B2 TiRu (Pm-3m) / PBEsol / cell volume (Z = 1) 28.23 Å³